{"formula": "Ba2YS3", "sg": "P-3m1", "xc": "r2SCAN+rVV10", "unit cell volume (Z = 1) [Å³]": 166.2}
{"formula": "Ta2MoAlN2", "sg": "P4/nmm", "xc": "PET-MAD-S 1.6 (machine-learned potential)", "unit cell volume (Z = 2) [Å³]": 146.9, "volume per atom [Å³]": 12.24}
{"formula": "Na2Al2Si3O10·2H2O", "sg": "Fdd2", "xc": "DFT (r2SCAN)", "conventional cell volume [Å³]": 2236, "number of formula units Z": 8}
{"formula": "KTl2TcI8", "sg": "P2/m", "xc": "r2SCAN+rVV10", "unit cell volume (Z = 1) [Å³]": 474.8}
{"formula": "Rb2GeF2Cl4", "sg": "C2/m", "xc": "DFT (r2SCAN)", "unit-cell volume (Z = 2) [Å³]": 457.5}
{"formula": "Ge2SnS3", "sg": "P-3m1", "xc": "DFT (PBEsol)", "volume of the conventional unit cell [Å³]": 123.0, "number of formula units Z": 1}
{"formula": "RbSnF3", "sg": "Pmmn", "xc": "r2SCAN+rVV10", "conventional cell volume [Å³]": 207.0, "number of formula units Z": 2}
{"formula": "Ba3GeO", "sg": "Pm-3m", "xc": "DFT (PBE)", "unit cell volume [Å³]": 157.6, "number of formula units Z": 1}
{"formula": "RbKLu2P2O", "sg": "I4mm", "xc": "DFT (PBEsol)", "unit cell volume (14 atoms) [Å³]": 338.0, "volume per atom [Å³]": 24.14}
{"formula": "tin", "sg": "R-3", "xc": "PET-MAD-S 1.6 (machine-learned potential)", "unit cell volume (hexagonal axes) [Å³]": 757.8, "number of atoms in the cell": 24}
{"formula": "In5N4As", "sg": "I-4m2", "xc": "PET-OMAD-S (machine-learned potential)", "unit cell volume (20 atoms) [Å³]": 352.0}
{"formula": "orthorhombic perovskite magnesium titanate", "sg": "Pnma", "xc": "DFT (r2SCAN)", "unit cell volume (Z = 4) [Å³]": 196.6}
{"formula": "Sc3RuSi3", "sg": "Pnma", "xc": "DFT (r2SCAN)", "cell volume V [Å³]": 479.1, "number of formula units Z": 4}
{"formula": "Ca3STe2", "sg": "P-3m1", "xc": "DFT (PBEsol)", "cell volume V [Å³]": 167.9, "number of atoms in the cell": 6}
{"formula": "Sn2NbTiO6", "sg": "I4mm", "xc": "PET-MAD-S 1.6 (machine-learned potential)", "unit cell volume (Z = 2) [Å³]": 266.3}
{"formula": "Y3Sc7O14", "sg": "Cm", "xc": "DFT (PBEsol)", "cell volume V [Å³]": 547.7, "number of formula units Z": 2}